We ran DFT (r2SCAN) on melt-quenched amorphous (SiO2)0.889(Y2O3)0.111 (remark: a learned potential made the glass) and found that its formation energy is -3.067 eV/atom.
When melt-quenched amorphous (SiO2)0.582(MgO)0.265(Ta2O5)0.058(TiO2)0.095 is calculated with DFT (r2SCAN) (remark: a learned potential made the glass), the formation energy is -2.944 eV/atom.
We ran DFT (r2SCAN) on melt-quenched amorphous Si0.39Al0.37La0.24O0.938N0.505 (remark: a learned potential made the glass) and found that its formation energy is -2.500 eV/atom.